DFT results

Task: estimate the PET-MAD-S 1.6+D3(BJ) (machine-learned potential) result for WSSe (space group #187).
Answer: cell volume 115.6 Å³, number of formula units Z 2 and volume per atom 19.26 Å³

Task: estimate the rev-vdW-DF2 result for SnSiGe₂ (space group #156).
Answer: unit cell volume 312.5 Å³ and number of formula units Z 3

Q: What does hybrid DFT (HSE06) give for AlPO4 (space group Cmmm)?
A: The unit cell volume (12 atoms) is 95.88 Å³.

Q: What does r²SCAN+rVV10 give for Tl₂CuI₂F₂ (space group #2)?
A: The conventional cell volume is 179.5 Å³ and the number of formula units Z is 1.

Q: What does DFT (PBEsol) give for Zn₄S₃Se (space group #6)?
A: The conventional cell volume is 159.7 Å³ and the number of atoms in the cell is 8.

Q: What does DFT (r2SCAN) give for yttrium ruthenium phosphide (YRu₂P₂) (space group #139)?
A: The cell volume V (10 atoms) is 156.0 Å³.

Task: estimate the DFT (r2SCAN) result for Pb2ScNbO6 (space group Pmm2).
Answer: volume of the conventional unit cell (Z = 1) 139.3 Å³ and volume per atom 13.93 Å³

Task: estimate the DFT (r2SCAN) result for pyrochlore Y₂Rh₂O₇.
Answer: unit cell volume 1035 Å³, number of formula units Z 8 and volume per atom 11.76 Å³

Task: estimate the DFT (PBE) result for Cu4Br3Cl (space group Pm-3m).
Answer: cell volume (8 atoms) 153.9 Å³

Q: What does DFT (PBEsol) give for FeGeO3 clinopyroxene (space group C2/c)?
A: The unit cell volume is 440.6 Å³ and the number of formula units Z is 8.

Q: What does DFT (LDA) give for L12 Pt3Sn (space group Pm-3m)?
A: The unit cell volume (4 atoms) is 63.45 Å³.

Task: estimate the PET-OMat-S (machine-learned potential) result for beryllium zinc mercury selenide (Be₂ZnHgSe₄) (space group #82).
Answer: unit cell volume (16 atoms) 345.4 Å³ and volume per atom 21.59 Å³